First-principles data

Rb3CoO2 (Pnma)
functional: r2SCAN
S_vib(50 K): 45.6 J/(mol K)
S_vib(100 K): 105.0 J/(mol K)
S_vib(200 K): 186.0 J/(mol K)
S_vib(298 K): 238.8 J/(mol K)
S_vib(600 K): 337.8 J/(mol K)
S_vib(1000 K): 412.8 J/(mol K)

ScCo2Ga3 (Cmcm)
functional: r2SCAN
energy above the ground-state hull: 75 meV/atom
E_coh: 4.01 eV atom⁻¹
DOS(E_F): 0.48 per eV per atom
band-structure Sommerfeld coefficient γ_band: 6.78 mJ/(mol K²)
mass density: 7.05 g cm⁻³

Sc6CO3N2 (C2/m)
functional: r2SCAN
energy above the ground-state hull: 0.0 meV/atom
E_coh: 6.74 eV atom⁻¹
DOS(E_F): 0.22 per eV per atom
band-structure Sommerfeld coefficient γ_band: 6.1 mJ/(mol K²)
mass density: 4.34 g cm⁻³

Zn2CaSrF8 (I-4, No. 82)
functional: r2SCAN
S_vib(50 K): 31 J/(mol K)
S_vib(100 K): 98 J/(mol K)
S_vib(200 K): 228 J/(mol K)
S_vib(298 K): 325 J/(mol K)
S_vib(600 K): 520 J/(mol K)
S_vib(1000 K): 670 J/(mol K)

Pt2Sn3 with 1 of 8 Pt atoms replaced by Co and 6 of 12 Sn atoms by Al
functional: r2SCAN
remark: it fails the test of stability
relative formation volume: -0.992 %
formation enthalpy ΔH_f: -0.712 eV/atom
E_hull (compound itself excluded from the hull): 0.069 eV/atom

Zr2CoAs4 (P-4m2)
functional: PBEsol+DMFT
electronic specific-heat coefficient γ: 10.990 mJ/(mol K²)

GaYCaGe (Amm2, No. 38)
functional: r2SCAN
energy above the ground-state hull: 42 meV/atom
E_coh: 4.00 eV atom⁻¹
DOS(E_F): 0.51 per eV per atom
band-structure Sommerfeld coefficient γ_band: 4.80 mJ/(mol K²)
mass density: 4.68 g cm⁻³

Co7Rh3(110) surface (Amm2, No. 38), film thickness 3.9 Å
functional: PBEsol+DMFT
electronic specific-heat coefficient γ: 269.7 mJ/(mol K²)

amorphous W70Si20P10 alloy
functional: r2SCAN
remark: a learned potential made the glass
S_vib at T = 300 K: 3.88 k_B per atom
zero point energy E_ZP: 36.4 meV/atom

Tm2YbSe4 (Pnma)
functional: r2SCAN+rVV10
energy above the ground-state hull: 0.0 meV/atom
DOS(E_F): 0.34 per eV per atom
band-structure Sommerfeld coefficient γ_band: 5.67 mJ/(mol K²)
mass density: 7.80 g cm⁻³

AlInY2 (P4/mmm, No. 123)
functional: r2SCAN
energy above the ground-state hull: 85 meV/atom
E_coh: 4.06 eV atom⁻¹
DOS(E_F): 0.38 per eV per atom
band-structure Sommerfeld coefficient γ_band: 3.60 mJ/(mol K²)
mass density: 5.31 g cm⁻³

In4NiPr (Cmcm, No. 63)
functional: r2SCAN
energy above the ground-state hull: 0.0 meV/atom
DOS(E_F): 0.37 per eV per atom
band-structure Sommerfeld coefficient γ_band: 5.22 mJ/(mol K²)
mass density: 8.07 g cm⁻³

NiMgLa2O6 (R-3, No. 148)
functional: r2SCAN+U
isochoric molar heat capacity at 50 K: 30 J/(mol K)
isochoric molar heat capacity at 100 K: 79 J/(mol K)
isochoric molar heat capacity at 200 K: 154 J/(mol K)
isochoric molar heat capacity at 298 K: 193 J/(mol K)
isochoric molar heat capacity at 600 K: 232 J/(mol K)
isochoric molar heat capacity at 1000 K: 243 J/(mol K)

NiAu2Zn (Pmmm)
functional: PBEsol+DMFT
electronic specific-heat coefficient γ: 7.664 mJ/(mol K²)

Fe21Mn2B6 (Fm-3m, No. 225)
functional: r2SCAN
isochoric molar heat capacity at 50 K: 87 J/(mol K)
isochoric molar heat capacity at 100 K: 296 J/(mol K)
isochoric molar heat capacity at 200 K: 519 J/(mol K)
isochoric molar heat capacity at 298 K: 609 J/(mol K)
isochoric molar heat capacity at 600 K: 690 J/(mol K)
isochoric molar heat capacity at 1000 K: 710 J/(mol K)

CoMo2Ge (F-43m, No. 216)
functional: PBEsol+DMFT
electronic specific-heat coefficient γ: 18.888 mJ/(mol K²)

Sn5BaTe7 (Cmcm, No. 63)
functional: r2SCAN+rVV10
energy above the ground-state hull: 26 meV/atom
E_coh: 3.38 eV atom⁻¹
DOS(E_F): 0.47 per eV per atom
band-structure Sommerfeld coefficient γ_band: 14.4 mJ/(mol K²)
mass density: 6.24 g cm⁻³
SOC-corrected formation energy: -0.524 eV atom⁻¹

Ag2MgSiSe4 (I-42m)
functional: r2SCAN+rVV10
S_vib(50 K): 64.0 J/(mol K)
S_vib(100 K): 135.2 J/(mol K)
S_vib(200 K): 240.0 J/(mol K)
S_vib(298 K): 312.0 J/(mol K)
S_vib(600 K): 445.6 J/(mol K)
S_vib(1000 K): 546.4 J/(mol K)

zero-dimensional perovskite tetracesium lead hexabromide (Cs4PbBr6) (R-3c, No. 167)
functional: r2SCAN+rVV10
S_vib(50 K): 162 J/(mol K)
S_vib(100 K): 321 J/(mol K)
S_vib(200 K): 502 J/(mol K)
S_vib(298 K): 609 J/(mol K)
S_vib(600 K): 801 J/(mol K)
S_vib(1000 K): 940 J/(mol K)

SnCuTlTe3 (P2_1/m, No. 11)
functional: r2SCAN+rVV10
energy above the ground-state hull: 35 meV/atom
E_coh: 3.12 eV atom⁻¹
DOS(E_F): 0.39 per eV per atom
band-structure Sommerfeld coefficient γ_band: 5.46 mJ/(mol K²)
mass density: 7.03 g cm⁻³
SOC-corrected formation energy: -0.186 eV atom⁻¹

InMgScCa (F-43m, No. 216)
functional: r2SCAN
energy above the ground-state hull: 73 meV/atom
E_coh: 2.86 eV atom⁻¹
DOS(E_F): 0.52 per eV per atom
band-structure Sommerfeld coefficient γ_band: 4.88 mJ/(mol K²)
mass density: 3.68 g cm⁻³

a-HfO2–Al2O3–TiO2 (69.4 mol% HfO2, 17.6 mol% Al2O3, 12.9 mol% TiO2)
functional: r2SCAN+rVV10
remark: a learned potential made the glass
S_vib at T = 300 K: 2.16 k_B per atom
zero point energy E_ZP: 74.7 meV/atom

lanthanum monogermanide (LaGe) (Cmcm, No. 63)
functional: r2SCAN, harmonic, at constant volume
harmonic heat capacity at 298 K by r2SCAN: 48.4 J/(mol K)

Sc4GeTe3 (Cmmm, No. 65)
functional: r2SCAN
S_vib(50 K): 32.8 J/(mol K)
S_vib(100 K): 104.0 J/(mol K)
S_vib(200 K): 216.0 J/(mol K)
S_vib(298 K): 289.6 J/(mol K)
S_vib(600 K): 425.6 J/(mol K)
S_vib(1000 K): 526.4 J/(mol K)